Computed values

At the r²SCAN level, a (105) slab of Ta2CN (space group I4_1/amd) shows a work function φ of 3.48 eV.
According to r²SCAN, a (010) slab of Al5Co2Rh2Ru (space group Cm) (film 6.2 angstroms in thickness) has a work function φ of 4.78 eV.
According to LDA, a (010) slab of Mo3Ti4 (space group Cm) (film 7.9 angstroms in thickness) has a work function φ of 3.12 eV.
At the HISS level, a (110) slab of Ni7Pt3 (space group Pmm2) (film 6.3 angstroms in thickness) (remark: doubtful: the cells may be in different spin or electronic states, so their differences needn't come from the stated change) shows a work function φ of 4.64 eV.
According to GGA-PBEsol, a (110) slab of ZnAgYLa (space group F-43m) (film 12.9 angstroms in thickness) has a work function φ of 3.15 eV.
According to r²SCAN+rVV10, the (001) surface of BaIrSi (space group P4/nmm) has a work function φ of 2.49 eV.
According to r²SCAN+rVV10, a (110) slab of Ir3Hf2Mg (space group P4/mmm) (film 8.9 angstroms in thickness) has a work function φ of 4.52 eV.
According to GGA-PBEsol, a (011) slab of Bi2NiY5 (space group Pnma) (nonmagnetic calculation) has a work function φ of 3.35 eV.
At the r²SCAN level, a (10-12) slab of AuCaSb (space group P6_3mc) (outermost layer Au, subsurface Sb and 2 Ca) shows a work function φ of 3.73 eV.
According to r²SCAN, a (011) slab of ortho-II YBCO6.5 (outermost layer O (out of CuO3), subsurface Ba) has a work function φ of 3.31 eV.
According to r²SCAN+rVV10, the (010) surface of Sr3Bi2O (space group Cmcm) (ending in Sr over Bi) has a work function φ of 2.76 eV.
At the GGA-PBEsol level, a (001) slab of AuAgTe (space group C2/m) (film 16.7 angstroms in thickness) shows a work function φ of 4.85 eV.
According to r²SCAN, a (114) slab of Al5Ti2Sc (space group I4/mmm) has a work function φ of 4.18 eV.
At the r²SCAN level, a (001) slab of RuSi (ruthenium monosilicide) (space group Immm) (outermost layer Ru, subsurface 2 Si) shows a work function φ of 3.75 eV.
At the GGA-PBEsol level, a (001) slab of TiLaN2 (space group P4/nmm) shows a work function φ of 2.71 eV.
According to r²SCAN, a (010) slab of Fe3Ge4 (space group C2/m) (outermost layer Fe3Ge4, subsurface Fe3Ge4) has a work function φ of 4.53 eV.
According to r²SCAN+D4, the (0001) surface of Y4N3 (space group R-3m) has a work function φ of 4.34 eV.
At the r²SCAN level, a (11-20) slab of Ga3PdU2 (space group P6_3/mmc) shows a work function φ of 4.10 eV.
At the GGA-PBEsol level, the (11-20) surface of Eu2PBr (space group R-3m) (6.3 Å film) shows a work function φ of 2.75 eV.
At the r²SCAN+SOC level, a (100) slab of Pt4BaSi4 (space group I4/m) (film 8.4 angstroms in thickness) shows a work function φ of 4.19 eV.
According to r²SCAN, the (011) surface of Li4Ba3Bi4 (space group Immm) has a work function φ of 3.42 eV.
According to r²SCAN+D4, a (01-15) slab of GaSbPo2 (space group R-3m) has a work function φ of 4.09 eV.
According to r²SCAN, a (191) slab of Pt6RhGe (space group Cmcm) has a work function φ of 5.42 eV.
According to r²SCAN+D3(BJ), a (001)-cut slab of ZnMgO2 (~12 Å thick ({110} of the parent cubic lattice), outermost Zn replaced by Cu) (remark: doubtful) has a work function φ of 6.03 eV.